formula & space group & method & energy above hull (E$_{hull}$) [meV atom⁻¹] & cohesion energy [eV per atom] & total DOS at the Fermi energy [per eV per atom] & unrenormalized Sommerfeld coefficient γ$_{0}$ [mJ/(mol K²)] & density ρ [g cm⁻³] \\
\hline
Y$_{4}$CuAg$_{2}$Al & R-3m, no. 166 & r2SCAN meta-GGA & 26 & 4.03 & 0.68 & 12.88 & 5.94 \\